With DD-RSH-CAM, we obtain for tin-site nitrogen in antiperovskite Ca$_{3}$OSn [Pm-3m] a (1+/0) thermodynamic transition level above the valence band edge of 0.19 eV and a (1+/0) thermodynamic transition level below the conduction band edge of 0.00 eV. Calculations on Al on Si's site next to Si on Hf's site in HfSiO4 [I41/amd] with DFT (r2SCAN) (remark: Al_Si–Si_Hf(+1) can rearrange into a lower defect; Al_Si–Si_Hf can rearrange into a lower defect; the host may rearrange around Al_Si–Si_Hf(+1); the host may rearrange around Al_Si–Si_Hf(+2)) yield a (2+/1+) thermodynamic transition level above the valence band edge of -0.57 eV. With PBE0, we obtain for S on O's site next to interstitial Cu in monoclinic HfO2 [P21/c] (remark: S_O–Cu_i(+6) may not be converged; a level of S_O–Cu_i may be missing) a (6+/4+) thermodynamic transition level above the valence band edge of 1.41 eV. With hybrid DFT (HSE06), we obtain for calcium-site lithium in Ca$_{2}$O$_{10}$Si$_{2}$SnTi [P-1] a (1+/0) thermodynamic transition level above the valence band edge of 0.63 eV, a (1+/0) thermodynamic transition level below the conduction band edge of 4.42 eV, a (0/1−) thermodynamic transition level above the valence band edge of 1.17 eV and a (0/1−) thermodynamic transition level below the conduction band edge of 3.88 eV. Calculations on Zn vacancy in Zn3TeSe2 [Cc] (site 4a at 0.02 0.24 0.5) with r²SCAN+rVV10 with HSE06 band edges yield a (2+/0) thermodynamic transition level above the valence band edge of 0.06 eV, a (2+/0) thermodynamic transition level below the conduction band edge of 2.21 eV, a (0/2−) thermodynamic transition level above the valence band edge of 0.44 eV and a (0/2−) thermodynamic transition level below the conduction band edge of 1.83 eV. With hybrid DFT (HSE06), we obtain for gallium-site silicon in inverse spinel Ga$_{2}$MgO$_{4}$ [Imma] (on the 4e position, fractional coordinates 0, 0.25, 0.63) a (1+/0) thermodynamic transition level above the valence band edge of 4.51 eV and a (1+/0) thermodynamic transition level below the conduction band edge of 0.04 eV. Calculations on Sb on S's site in stibnite Sb2S3 [Pnma] (site 4c at 0.38 0.25 0.56) with hybrid DFT (HSE06) yield a (3+/1+) thermodynamic transition level above the valence band edge of 0.75 eV, a (3+/1+) thermodynamic transition level below the conduction band edge of 1.08 eV, a (1+/1−) thermodynamic transition level above the valence band edge of 1.09 eV and a (1+/1−) thermodynamic transition level below the conduction band edge of 0.74 eV. With hybrid DFT (HSE06), we obtain for bismuth-site lead in bismuth indium sulfide (Bi$_{3}$In$_{5}$S$_{12}$) [C2/m] (Wyckoff site 4i, x = 0.45, y = 0, z = 0.29) a (1+/1−) thermodynamic transition level above the valence band edge of 0.21 eV and a (1+/1−) thermodynamic transition level below the conduction band edge of 1.87 eV. With r²SCAN with HSE06 band edges, we obtain for hydrogen at an interstitial site in As$_{2}$Ba$_{3}$O$_{8}$ [R-3m] a (1+/1−) thermodynamic transition level above the valence band edge of 4.27 eV and a (1+/1−) thermodynamic transition level below the conduction band edge of 2.01 eV. With hybrid DFT (HSE06), we obtain for sulfur-site bromine in hafnium sulfide (HfS$_{3}$) [P2$_{1}$/m] (on the 2e position, fractional coordinates 0.74, 0.25, 0.45) (remark: further charges may be stable) a (1+/0) thermodynamic transition level above the valence band edge of 1.87 eV and a (1+/0) thermodynamic transition level below the conduction band edge of 0.10 eV. With r²SCAN+rVV10 with HSE06 band edges, we obtain for Ta on Ti's site in TiF4 [Pnma] (site 4c at 0.07 0.25 0.14) (remark: further charges may be stable; Its formation energy is below zero at every Fermi level, so either the crystal takes up this defect in bulk, or a competing phase that would limit it isn't listed) a (1+/0) thermodynamic transition level above the valence band edge of 4.81 eV and a (1+/0) thermodynamic transition level below the conduction band edge of 1.65 eV. Calculations on copper at an interstitial site in paratellurite (O$_{2}$Te) with hybrid DFT (HSE06) yield a (2+/1+) thermodynamic transition level above the valence band edge of 1.51 eV, a (2+/1+) thermodynamic transition level below the conduction band edge of 2.65 eV, a (1+/1−) thermodynamic transition level above the valence band edge of 2.91 eV and a (1+/1−) thermodynamic transition level below the conduction band edge of 1.25 eV. With DD-RSH-CAM, we obtain for Te on Zn's site in ZnTe [F-43m] a (2+/1+) thermodynamic transition level above the valence band edge of 0.35 eV, a (2+/1+) thermodynamic transition level below the conduction band edge of 2.46 eV, a (1+/0) thermodynamic transition level above the valence band edge of 0.73 eV, a (1+/0) thermodynamic transition level below the conduction band edge of 2.08 eV, a (0/1−) thermodynamic transition level above the valence band edge of 1.67 eV and a (0/1−) thermodynamic transition level below the conduction band edge of 1.14 eV. Calculations on selenium-site fluorine in yttrium selenide (Y$_{2}$Se$_{3}$) [Fddd] (Wyck. 32h, x/a = 0.12, y/b = 0.37, z/c = 0.21) with DD-RSH-CAM yield a (1+/0) thermodynamic transition level above the valence band edge of 2.40 eV and a (1+/0) thermodynamic transition level below the conduction band edge of 0.03 eV. Calculations on hydrogen at an interstitial site in NOS$_{2}$Y$_{3}$ [C2/m] with hybrid DFT (HSE06) yield a (1+/1−) thermodynamic transition level above the valence band edge of 2.42 eV and a (1+/1−) thermodynamic transition level below the conduction band edge of 0.82 eV. With r²SCAN with HSE06 band edges, we obtain for the fluorine vacancy in FLa$_{3}$Mo$_{4}$O$_{16}$ [P-1] a (1+/0) thermodynamic transition level above the valence band edge of 4.20 eV and a (1+/0) thermodynamic transition level below the conduction band edge of 0.89 eV. With r²SCAN with HSE06 band edges, we obtain for hydrogen at an interstitial site in orthorhombic SiSr$_{2}$ a (1+/1−) thermodynamic transition level above the valence band edge of 0.52 eV and a (1+/1−) thermodynamic transition level below the conduction band edge of 0.30 eV. Calculations on a magnesium-on-potassium antisite in KMgO$_{9}$P$_{3}$ [P-6c2] with r²SCAN with HSE06 band edges yield a (1+/0) thermodynamic transition level above the valence band edge of 5.74 eV, a (1+/0) thermodynamic transition level below the conduction band edge of 1.28 eV, a (0/1−) thermodynamic transition level above the valence band edge of 6.34 eV and a (0/1−) thermodynamic transition level below the conduction band edge of 0.67 eV. With hybrid DFT (HSE06), we obtain for La on Sr's site in Ba2SrO3 [Immm] (remark: further charges may be stable) a (1+/0) thermodynamic transition level above the valence band edge of 3.54 eV and a (1+/0) thermodynamic transition level below the conduction band edge of 0.00 eV. With hybrid DFT (HSE06), we obtain for zirconium-site boron in hafnium zirconium oxide (HfZrO$_{4}$) [P2$_{1}$] a (3+/1+) thermodynamic transition level above the valence band edge of 1.26 eV, a (3+/1+) thermodynamic transition level below the conduction band edge of 4.48 eV, a (1+/1−) thermodynamic transition level above the valence band edge of 1.42 eV and a (1+/1−) thermodynamic transition level below the conduction band edge of 4.31 eV. With hybrid DFT (HSE06), we obtain for Dy on Ge's site in BeGeN2 [I-42d] (remark: further charges may be stable; 4f levels left out) a (0/1−) thermodynamic transition level above the valence band edge of 0.89 eV and a (0/1−) thermodynamic transition level below the conduction band edge of 3.57 eV. Calculations on a selenium-on-cadmium antisite in mercury cadmium selenide (HgCd$_{3}$Se$_{4}$) [Pmn2$_{1}$] (2a site at (0, 0.83, 0.5)) with r²SCAN+rVV10 with HSE06 band edges yield a (2+/1+) thermodynamic transition level above the valence band edge of 0.20 eV, a (2+/1+) thermodynamic transition level below the conduction band edge of 0.93 eV, a (1+/0) thermodynamic transition level above the valence band edge of 0.40 eV and a (1+/0) thermodynamic transition level below the conduction band edge of 0.73 eV. Calculations on an indium-on-silver antisite in Ag$_{2}$In$_{2}$S$_{3}$Se [C2] with r²SCAN+rVV10 with HSE06 band edges (remark: further charges may be stable) yield a (2+/0) thermodynamic transition level above the valence band edge of 1.24 eV and a (2+/0) thermodynamic transition level below the conduction band edge of 0.11 eV. Calculations on Mo on Y's site in amorphous Y2O3 (mean over sites) with DFT (r2SCAN) (remark: the same calculation in HSE06 failed its lab check; a learned potential made the glass) yield a (3+/2+) thermodynamic transition level above the valence band edge of 1.48 eV, a (2+/1+) thermodynamic transition level above the valence band edge of 2.09 eV, a (1+/0) thermodynamic transition level above the valence band edge of 2.53 eV and a (0/1−) thermodynamic transition level above the valence band edge of 3.52 eV.